Simulation summary

Within r2SCAN+rVV10 with HSE06 band edges, the I4/mmm Na4OI2(001)/I4/mmm Ba2ZrO4(001) heterointerface is found to have a VBM of Na4OI2 relative to Ba2ZrO4 of -0.34 eV and a CBM of Na4OI2 relative to Ba2ZrO4 of -1.22 eV.